Calculated properties

With r2SCAN, we obtain for La3In7 in Cmmm a modulus of rigidity of 25.6 GPa, an elastic modulus of 65.2 GPa, a transverse contraction ratio of 0.27, a ρ of 7.31 g/cm3, a bulk modulus of 47.6 GPa and a Ranganathan–Ostoja-Starzewski anisotropy index of 0.28.
With r2SCAN, we obtain for Li7Ta7WO24 in R3 a modulus of rigidity of 88 GPa and an elastic modulus of 213 GPa.
Calculations on the europium gallium oxide Eu3GaO in Pm-3m with r2SCAN yield a modulus of rigidity of 26 GPa and an elastic modulus of 67 GPa.
With r2SCAN+U, we obtain for MgFeGe2O6 in C2/c a modulus of rigidity of 63.7 GPa, an elastic modulus of 165 GPa, a transverse contraction ratio of 0.29, a ρ of 4.79 g/cm3, a bulk modulus of 128 GPa and a Ranganathan–Ostoja-Starzewski anisotropy index of 0.39.